Simulation summary

Q: What does DFT-r2SCAN give for tetragonal BaMg2OsH8 in P42/mmc?
A: The size of the Mg NMR quadrupolar coupling CQ is 6.99 MHz and the highest zero-field quadrupole resonance frequency of the Mg nuclei is 2.05 MHz.

Task: estimate the DFT-r2SCAN result for KCuCrSe2S in P21/m.
Answer: size of the Cu NMR quadrupolar coupling CQ 19.1 MHz, highest zero-field quadrupole resonance frequency of the Cu nuclei 10.6 MHz, main component Vzz of the EFG tensor at Cr 1.55 ×10²¹ V/m², η of the EFG at Cr 0.40, size of the Cr NMR quadrupolar coupling CQ 5.61 MHz and highest zero-field quadrupole resonance frequency of the Cr nuclei 2.88 MHz

Task: estimate the r2SCAN+U result for monoclinic NaV2O4 in C2/c.
Answer: size of the V NMR quadrupolar coupling CQ 5.43 MHz and highest zero-field quadrupole resonance frequency of the V nuclei 1.08 MHz

Task: estimate the DFT-r2SCAN result for rhombohedral Ca4ZrTa3N8 in R-3m.
Answer: size of the Ta NMR quadrupolar coupling CQ 401 MHz and highest zero-field quadrupole resonance frequency of the Ta nuclei 85.6 MHz